Computed values

According to r2SCAN meta-GGA, K3YAs2O6 (P-3m1) has an energy offset between the first and second valence bands of 0.77 eV.

According to r2SCAN meta-GGA, a neutral vacancy on the aluminum sublattice (VAl) in AlBBaF2O3 (P-62c) (Al-rich) has a formation energy before geometry optimization of 13.93 eV and a change in total magnetic moment of 3 Bohr magnetons.